Computed values

Within DFT-r2SCAN, Mg3Ni4Ga [I4/mmm] is found to have a total magnetic moment of 1.18 μB per formula unit.
BaSr3Al8 [Pmm2] was studied in DFT-r2SCAN, where its magnetic moment equals 0.00 μB per formula unit.
Ca3ZnV12O32 [C2/m] was studied in DFT-HSE06 (remark: the magnetic order is undecided), where its magnetic moment per formula unit equals 4.00 μB.
Within HSE06+D3, BiBr3 (bismuth tribromide) [R-3] is found to have a magnetic moment of 0.00 μB/formula unit.
La4S2I3 [P-3m1] was studied in r2SCAN+rVV10, where its total magnetic moment equals 0.00 μB/formula unit.
NaNi2Al2Ge2SbO12 [P-1] was studied in r2SCAN+U, where its net magnetic moment equals 0.00 μB per formula unit.
Within DFT-r2SCAN, FeCoAl [P3m1] is found to have a magnetic moment per formula unit of 3.03 μB.
Ag2MnCl4 [I-4] was studied in LDA+U (remark: another spin order may be lower), where its total magnetic moment equals 5.00 μB/formula unit.